formula	symmetry	functional	spectral reflectance R(λ) at 450 nm [%]	spectral reflectance R(λ) at 550 nm [%]	spectral reflectance R(λ) at 633 nm [%]	spectral reflectance R(λ) at 650 nm [%]
Zn2PtZr	Cmcm	r2SCAN	51	55	54	54
Ni2FeO4	Fd-3m	r2SCAN+U	17	22	15	17